DFT results

Calculations on V5Pt (Cmmm) with DFT (PBEsol) yield a lowest optical phonon at the zone centre (negative if imaginary) of 136.5 cm⁻¹.
With rVV10, we obtain for N₄S₅ (P2₁) a lowest optical phonon at the zone centre (negative if imaginary) of 41.10 cm⁻¹.
With DFT (PBEsol), we obtain for cubic perovskite BaMoO₃ (Pm-3m) (uniaxial strain ε = -2% along [111]) a lowest optical phonon at the zone centre (negative if imaginary) of 135.7 cm⁻¹.
With r2SCAN meta-GGA, we obtain for CrP (chromium phosphide) (I4₁md) a lowest optical phonon at the zone centre (negative if imaginary) of 181.5 cm⁻¹.
With r2SCAN meta-GGA, we obtain for CsAgBr₂ (R-3m) (at the lattice parameters of RbAgBr₂) a lowest optical phonon at the zone centre (negative if imaginary) of 59.82 cm⁻¹, a mean electronic relative permittivity of 3.633, a long-wavelength refractive index (mean over directions) of 1.906 and a birefringence (extraordinary less ordinary index) of -0.070.
Calculations on NaBaAgHfS₄ (I-4) with r2SCAN meta-GGA yield a lowest optical phonon at the zone centre (negative if imaginary) of 16.05 cm⁻¹.
Calculations on IrAlS (Pmn21) with DFT (PBEsol) yield a lowest optical phonon at the zone centre (negative if imaginary) of 93.22 cm⁻¹.
Calculations on Ba₂Au₃Ga (Pmm2) with DFT (PBEsol) yield a lowest optical phonon at the zone centre (negative if imaginary) of 48.62 cm⁻¹.